- CsYCdSe3 (Cmcm), at 600 K: r2SCAN+rVV10 frequency below which heat is carried (50%) 41 cm-1, frequency below which heat is carried (90%) 139 cm-1
- LaSnZn (No. 194): HSE06 + spin-orbit coupling undoped Seebeck coefficient (300 K) -17 μV/K, undoped Seebeck coefficient (600 K) -30 μV/K, undoped Seebeck coefficient (900 K) -37 μV/K
- NaSi (C2/c), electrons: r2SCAN + spin-orbit coupling highest power factor over relaxation time (300 K) 23 ×10¹⁰ W/(m K² s), highest power factor over relaxation time (600 K) 61 ×10¹⁰ W/(m K² s), highest power factor over relaxation time (900 K) 84 ×10¹⁰ W/(m K² s)
- HLi<sub>3</sub>O<sub>4</sub>Te (No. 11): r2SCAN+rVV10 shifted to the HSE06 gap refractive index at 589 nm (perpendicular to the ab plane) 1.72, refractive index at 589 nm (along b) 1.81, refractive index at 589 nm (along a) 1.83
- beta-BaP<sub>2</sub>Zn<sub>2</sub>: HSE06 + spin-orbit coupling undoped Seebeck coefficient (300 K) -151 μV/K, undoped Seebeck coefficient (600 K) -128 μV/K, undoped Seebeck coefficient (900 K) -107 μV/K
- Br<sub>2</sub>I<sub>4</sub>In<sub>2</sub>Np (No. 12): r2SCAN+U nearest neighbours (Np–Br) 2.74 Å, nearest neighbours (Np–I) 3.02 Å, nearest neighbours (In–Br) 3.33 Å
- a-Ti<sub>0.9</sub>Al<sub>0.1</sub>O<sub>1.95</sub> on top of Ga<sub>2</sub>AsSb: r2SCAN with hybrid band edges (remark: a learned potential made the glass; this method failed its lab check) electron barrier 1.006 eV, hole barrier 3.342 eV
- AlFe<sub>2</sub>Th (No. 51): DFT-r2SCAN largest atomic moment 2.57 μB, magnetisation 0.00 T, size of the spin polarisation at Fermi level 0.00 %, lead of parallel spins over the best other order -15 meV per magnetic atom
- C<sub>20</sub>H<sub>32</sub>CdN<sub>4</sub>O<sub>6</sub>S<sub>2</sub>(01-1) (No. 2), terminated by H (out of C<sub>2</sub>O<sub>2</sub>NH<sub>2</sub>), with H, 2 H (out of NH<sub>2</sub>), C<sub>2</sub>H (out of C<sub>3</sub>H<sub>3</sub>), CH<sub>2</sub> (out of C<sub>3</sub>H<sub>3</sub>), N (out of NH<sub>2</sub>), 3 H, H, H, C<sub>2</sub>O<sub>2</sub>NH (out of C<sub>2</sub>O<sub>2</sub>NH<sub>2</sub>) and C<sub>2</sub>OH<sub>2</sub> beneath: r2SCAN+rVV10 outer atoms move out from slab middle (H) -0.06 Å
- PdAuZn (Cm): DFT-PBEsol volume 15.0 Å³ per atom
- ordered BiOI<sub>0.75</sub>Cl<sub>0.25</sub> (No. 38): r2SCAN+rVV10 electrons per atom (filled shells, Bi 6s) 1.8, band centre from the valence band top (filled shells, Bi 6s) -9.14 eV, electrons per atom (filled shells, Bi 6p) 1.5, band centre from the valence band top (filled shells, Bi 6p) -3.99 eV, electrons per atom (filled shells, O 2p) 5.0, band centre from the valence band top (filled shells, O 2p) -3.43 eV
- AsMgPSi (No. 9), P antisite on the As site, under the most favorable growth conditions for the defect: r2SCAN with HSE06 band edges formation energy with Fermi level at valence band top (charge 0) 0.02 eV
- Co3Ni7 (C2/m): DFT-r2SCAN formation energy 0.00 eV per atom
- NiSc<sub>5</sub>Te<sub>2</sub> (No. 55): DFT-r2SCAN field gradient Vzz (Ni) 3.94 ×10²¹ V/m², field gradient's asymmetry (Ni) 0.49, quadrupole coupling size (Ni) 15.4 MHz, highest NQR line (Ni) 8.01 MHz, field gradient Vzz (Te) 2.94 ×10²¹ V/m², field gradient's asymmetry (Te) 0.89
- AgMg2InSe4 (Cm), Mg on In's site, in the growth that favours it most: r2SCAN+rVV10 with HSE06 band edges (remark: further charges may be stable) formation energy with Fermi level at valence band top (charge 0) 0.44 eV, formation energy with Fermi level at valence band top (charge -1) 0.87 eV
- PtTe (R-3m), Na substituting for Pt, 1 in 14: DFT-HSE06 density of states within about 0.4 eV of the Fermi level 0.392 states/eV per atom
- amorphous Si<sub>0.81</sub>Al<sub>0.19</sub>O<sub>0.76</sub>N<sub>0.76</sub>: DFT-r2SCAN (remark: a learned potential made the glass) static dielectric constant 6.807
- Ca<sub>3</sub>Ga<sub>2</sub>O<sub>12</sub>Si<sub>3</sub> garnet, neutral O vacancy, O-rich limit: DFT-r2SCAN formation energy 6.25 eV
- Ca<sub>2</sub>Cl<sub>7</sub>Cs<sub>2</sub>K (No. 139): r2SCAN+rVV10 formation energy -2.58 eV per atom
- GeTi<sub>3</sub>(100) (No. 82): DFT-r2SCAN work function 3.80 eV
- barium hexafluoroantimonate (No. 2), substitutional Si impurity at the Sb site: DD-RSH-CAM (remark: further charges may be stable) transition level above valence band (0/-1) 5.47 eV, transition level below conduction band (0/-1) 6.22 eV
- talc-1A (H<sub>2</sub>Mg<sub>3</sub>O<sub>12</sub>Si<sub>4</sub>), hole-type charge carriers: HSE06 + spin-orbit coupling (remark: The holes are so heavy that they may hop rather than move in bands, which the calculation assumes) Seebeck coefficient at 600 K (doping 1e+18 per cm³) 833 μV/K, Seebeck coefficient at 600 K (doping 1e+19 per cm³) 635 μV/K, Seebeck coefficient at 600 K (doping 1e+20 per cm³) 437 μV/K, Seebeck coefficient at 600 K (doping 1e+21 per cm³) 241 μV/K
- CuIrS<sub>4</sub>Si (No. 74), T = 600 K: DFT-r2SCAN frequency below which heat is carried in 100 nm grains (50%) 74 cm-1, frequency below which heat is carried in 100 nm grains (90%) 192 cm-1
- AtBiO (No. 129): r2SCAN+rVV10 hole mass (in the ab plane) 0.36 m_e, hole mass (along c) 8.8 m_e